According to PBEsol, K2HgO2 [I4/mmm, #139] has a cell volume of 211.3 Å³ and a number of atoms in the cell of 10.
According to r2SCAN, Ba2LaPt [P4/nmm, #129] has a cell volume of 368.0 Å³ and a number of atoms in the cell of 8.
At the r²SCAN+rVV10 level, MoNi4 [I4/m] shows a cell volume of 112.2 Å³ and a number of atoms in the cell of 10.
According to AM05, rock-salt NaCl [Fm-3m] has a cell volume of 185.1 Å³ and a number of formula units Z of 4.
At the r²SCAN+U level, Rb4AgCuTiF12 [I41md] shows a cell volume (Z = 4) of 1284 Å³.
At the PBE level, In2Ga2P3Sb [Amm2, #38] shows a cell volume (16 atoms) of 414.4 Å³.
According to rVV10, FeCoS2 [P-4m2, #115] has a cell volume of 64.77 Å³ and a number of formula units Z of 1.
At the HSE06 level, WC-type WN shows a cell volume (2 atoms) of 20.07 Å³.
At the r2SCAN level, TaVMoIr [F-43m, #216] shows a cell volume (16 atoms) of 243.2 Å³.
According to PBE, CaNb2O6 [C2/m, #12] has a cell volume of 254.9 Å³ and a number of formula units Z of 2.
At the r2SCAN level, Zr2CS [R-3m, #166] shows a cell volume (hexagonal axes, Z = 3) of 187.8 Å³.
According to HISS, Al3N2P [I-4m2, #119] has a cell volume of 155.7 Å³, a number of atoms in the cell of 12 and a volume per atom of 12.97 Å³.
According to CHGNet 0.3.0 (machine-learned potential), Mg2NbO3 [C2/m, #12] has a cell volume (12 atoms) of 121.8 Å³.
At the PBE level, HfTaV4 [F-43m] shows a cell volume of 376.3 Å³ and a number of atoms in the cell of 24.
According to r²SCAN+rVV10, Ba2CaS3 [Immm, #71] has a cell volume of 352.6 Å³, a number of atoms in the cell of 12 and a volume per atom of 29.38 Å³.
According to r2SCAN, TaZn3 [Pm-3m, #221] has a cell volume of 58.72 Å³ and a number of atoms in the cell of 4.
According to r²SCAN+D3(BJ)-ATM, KAlGeO4 [I-4, #82] has a cell volume (Z = 2) of 222.4 Å³.
At the r2SCAN level, RhPdAs [P4/nmm, #129] shows a cell volume of 93.24 Å³ and a number of atoms in the cell of 6.
According to r²SCAN+rVV10, FeB [P-6m2, #187] has a cell volume of 15.96 Å³, a number of formula units Z of 1 and a volume per atom of 7.979 Å³.
At the PBEsol level, TbMn2B2 [I4/mmm, #139] (remark: not the ground state) shows a cell volume (10 atoms) of 111.7 Å³ and a volume per atom of 11.17 Å³.
According to r²SCANh, CuHg8Zn7O16 [P-1, #2] has a cell volume (32 atoms) of 418.2 Å³.
At the PBEsol level, C [Fd-3m, #227] shows a cell volume of 44.78 Å³ and a number of atoms in the cell of 8.
According to PBEsol, PbZnSTe [R3m, #160] has a cell volume (hexagonal axes, 12 atoms) of 351.5 Å³.
At the TM level, GaPOTeSe2 [P1, #1] shows a cell volume (Z = 1) of 148.0 Å³.
At the r2SCAN level, IrAu3Zn5 [I4mm, #107] shows a cell volume (Z = 2) of 269.3 Å³.
According to revPBE, skutterudite LaRu4Sb12 has a cell volume (Z = 2) of 840.5 Å³ and a volume per atom of 24.72 Å³.
At the PBE level, Na2SnPbI6 [P4/m, #83] shows a cell volume (10 atoms) of 456.3 Å³.
At the revPBE level, Li4GeS4 [Pnma, #62] shows a cell volume of 711.4 Å³ and a number of atoms in the cell of 36.
According to LDA, Cd2AsI [R3m, #160] has a cell volume (hexagonal axes, 12 atoms) of 371.5 Å³.
According to r2SCAN, dhcp Al [P63/mmc, #194] has a cell volume of 63.71 Å³ and a number of atoms in the cell of 4.
According to PBEsol, GeTiO3 [I4/m, #87] has a cell volume (40 atoms) of 543.9 Å³.
At the r2SCAN level, SrPbTi2O6 [I4mm, #107] shows a cell volume of 246.2 Å³ and a number of atoms in the cell of 20.